DFT results

AgBC4N4 (P-43m), uniaxial strain ∥ [111]: +0.75%; GGA-PBEsol; static permittivity 3
CaF2 (Pnma), Vac(Ca) center; HSE06; transition level above valence band (0/-1) 1.04 eV; transition level below conduction band (0/-1) 8.98 eV; transition level above valence band (-1/-2) 1.78 eV; transition level below conduction band (-1/-2) 8.24 eV
Hg8Se5Te3 (P3m1); PET-OMAD-S (machine-learned potential); shear modulus (Hill average) 12.20 GPa; Young's modulus (Hill average) 33.58 GPa; elastic constant C11 62.02 GPa; elastic constant C12 41.04 GPa; elastic constant C13 31.41 GPa; elastic constant C33 76.53 GPa
Ag16Mg7CdO32 (I-4); HSE06; density 6.44 g/cm³; energy above competing phases 255 meV/atom